crystal	space group	system	method	result
BaIrZn2	Cmcm, no. 63	-	DFT (r2SCAN)	formation energy relative to the convex hull 51 meV per atom; atomisation energy per atom 3.36 eV/atom; N(EF) 0.66 per eV per atom; bare linear specific-heat coefficient γb 6.20 mJ/(mol K²); crystal density 8.30 g/cm^3; formation enthalpy with spin-orbit coupling -0.316 eV/atom
Ni2Rh	C2/c	-	DFT (r2SCAN)	formation energy relative to the convex hull 4 meV per atom; atomisation energy per atom 4.91 eV/atom; N(EF) 0.86 per eV per atom; bare linear specific-heat coefficient γb 6.06 mJ/(mol K²); crystal density 10.31 g/cm^3
BaPd4Sn2	I4/mcm	-	DFT (r2SCAN)	formation energy relative to the convex hull 0.0 meV per atom; atomisation energy per atom 4.23 eV/atom; N(EF) 0.42 per eV per atom; bare linear specific-heat coefficient γb 6.86 mJ/(mol K²); crystal density 9.07 g/cm^3; formation enthalpy with spin-orbit coupling -0.656 eV/atom
dititanium nitride (Ti2N)	P-31m, no. 162	(10-11)-oriented surface, thickness t = 9.7 Å	PBEsol+DMFT	linear specific heat coefficient γ 9.063 mJ/(mol K²)
Cu2MgGeSe4	I-42m	-	DFT (r2SCAN)	phonon entropy at 50 K 40.0 J/(mol K); phonon entropy at 100 K 108.0 J/(mol K); phonon entropy at 200 K 216.0 J/(mol K); phonon entropy at 298 K 288.8 J/(mol K); phonon entropy at 600 K 424.0 J/(mol K); phonon entropy at 1000 K 524.8 J/(mol K)
Ba(BF4)3	P63/m	-	DFT (r2SCAN)	formation energy relative to the convex hull 65 meV per atom; atomisation energy per atom 5.04 eV/atom; N(EF) 0.73 per eV per atom; bare linear specific-heat coefficient γb 27.7 mJ/(mol K²); crystal density 2.69 g/cm^3
CrGa4	Im-3m, no. 229	-	PBEsol+DMFT	linear specific heat coefficient γ 1.240 mJ/(mol K²)
Ca4AgZn3	R-3m	-	DFT (r2SCAN)	formation energy relative to the convex hull 33 meV per atom; atomisation energy per atom 2.19 eV/atom; N(EF) 0.53 per eV per atom; bare linear specific-heat coefficient γb 10.00 mJ/(mol K²); crystal density 3.93 g/cm^3
La2PtGa3	Fmmm, no. 69	-	DFT (r2SCAN)	formation energy relative to the convex hull 44 meV per atom; atomisation energy per atom 4.60 eV/atom; N(EF) 0.83 per eV per atom; bare linear specific-heat coefficient γb 11.76 mJ/(mol K²); crystal density 8.04 g/cm^3; formation enthalpy with spin-orbit coupling -0.922 eV/atom
Sc2Ta3Ge4	Pnma, no. 62	-	r2SCAN, harmonic	edge wavenumber ratio ν_high/ν_low for the first gap in the r2SCAN lattice vibration spectrum (1 in the absence of a gap) 1.03; r2SCAN-calculated energy of zero-point motion 33.6 meV per atom; r²SCAN-calculated S_vib at 298 K 278.1 J/(mol K)
Ca2LaMg5	I4/mmm, no. 139	-	DFT (r2SCAN)	formation energy relative to the convex hull 51 meV per atom; atomisation energy per atom 2.16 eV/atom; N(EF) 0.58 per eV per atom; bare linear specific-heat coefficient γb 10.96 mJ/(mol K²); crystal density 2.45 g/cm^3
Ba10Y5Cu15O33	P-1, no. 2	-	DFT (r2SCAN)	formation energy relative to the convex hull 10 meV per atom; atomisation energy per atom 5.15 eV/atom; N(EF) 0.11 per eV per atom; bare linear specific-heat coefficient γb 17.0 mJ/(mol K²); crystal density 6.24 g/cm^3